MgZnIn4Se8 [R3m] / r2SCAN / unit-cell volume (hexagonal axes): 1075 Å³ / number of formula units Z: 3
TaCoRuSn [F-43m] / r2SCAN / unit cell volume: 247.0 Å³ / number of formula units Z: 4
S1 Se3 Zn4 [Pm-3m, cubic] / LDA / unit cell volume: 138.5 Å³ / number of formula units Z: 1 / volume per atom: 17.31 Å³
Cr5 Cs1 Te8 [C2/m, monoclinic] / r2SCAN / unit cell volume (Z = 2): 790.2 Å³
AgAsSe2 [R-3m] / PBE / cell volume V (hexagonal axes): 262.2 Å³ / number of formula units Z: 3
Fr2 S2 Se1 V1 [C2/m, monoclinic] / r²SCAN+rVV10 / volume of the unit cell (24 atoms): 851.8 Å³ / volume per atom: 35.49 Å³
S5 Te1 W3 [Cm, monoclinic] / GFN1-xTB (tight binding) (remark: doubtful: it relaxed to a cell whose proportions differ from the given one's by over 8%) / cell volume V (Z = 2): 315.0 Å³
Ba2Ga2GeP2N8 [Pmn21] / r²SCAN+rVV10 / volume of the unit cell: 404.1 Å³ / number of atoms in the cell: 30
I1 Lu2 Ni2 [P63/mmc, hexagonal] / r²SCAN+rVV10 / unit cell volume: 217.0 Å³ / number of atoms in the cell: 10
Ir5 Nb1 [Cmmm, orthorhombic] / HSE12s / cell volume V (Z = 2): 172.1 Å³ / volume per atom: 14.34 Å³
ZrNi4Au [F-43m] / r2SCAN / unit cell volume: 311.5 Å³ / number of formula units Z: 4
Ge1 In1 S1 Sb1 [P3m1, trigonal] / PET-OMAD-S+D3(BJ) (machine-learned potential) / unit cell volume (4 atoms): 102.7 Å³
Br3 Cl3 Cr1 Fe1 [R3, rhombohedral] / rev-vdW-DF2 / unit cell volume (hexagonal axes): 588.9 Å³ / number of formula units Z: 3
Li2 S2 Sr1 [Pnma, orthorhombic] / r2SCAN / unit cell volume (Z = 4): 384.6 Å³
wurtzite magnesium telluride [P63mc, hexagonal] / r²SCAN+rVV10 / cell volume V: 133.6 Å³ / number of atoms in the cell: 4 / volume per atom: 33.39 Å³
Ge1 Ni1 Zr1 [Pnma, orthorhombic] / r²SCAN+rVV10 / volume of the conventional unit cell (Z = 4): 184.9 Å³